We ran PET-OMAD-S (machine-learned potential) on N6Nb2TaV3 (Amm2) and found that its cell volume V (24 atoms) is 226.5 Å³.
When Na2H2P2O7·6H2O (C2/c) is calculated with r²SCAN+rVV10, the unit cell volume (124 atoms) is 1105 Å³.
We ran DFT-PBEsol on MoN6Ti5 (C2/m) and found that its unit-cell volume (24 atoms) is 225.3 Å³.
We ran DFT-r2SCAN on PrAg8Al4 (I4/mmm) and found that its cell volume (Z = 2) is 465.9 Å³ and its volume per atom is 17.92 Å³.